[r2SCAN meta-GGA] MoNi4 (I4/m): volume of the unit cell (Z = 2) = 113.5 Å³, volume per atom = 11.35 Å³
[PET-OMAD-S (machine-learned potential)] SnGeCSi5 (P222): volume of the unit cell (8 atoms) = 150.5 Å³